First-principles data

Within MN12-SX, CrAl [Fd-3m] is found to have a computed largest gap near EF of 0.270 eV, a computed ε(lowest unoccupied) − ε(highest occupied) of 0.270 eV and a highest spin magnetic moment among all atomic sites of 3.336 μ_B. Within DFT-HSE06, LuIn8As9 [R3m, #160] (far pair) is found to have a computed largest gap near EF of 0.814 eV, a computed ε(lowest unoccupied) − ε(highest occupied) of 0.814 eV and an energy of the pair relative to the two isolated defects of -0.029 eV.